Computed values

| crystal | space group | functional | remark | E_f [eV atom⁻¹] |
|---|---|---|---|---|
| cubic Be4FeSi | F-43m, No. 216 | DFT (r2SCAN) | - | -0.2 |
| Ta2NbSb | Ama2 | SevenNet-0 (machine-learned potential) | - | -0.1 |
| orthorhombic Ti4Zr2NbHfAs4 | Amm2, No. 38 | AM05 | doubtful: it includes the strain energy of another functional's geometry | -0.9 |
| SrLa3Cr4O12 | Cm | DFT (r2SCAN) | - | -3.1 |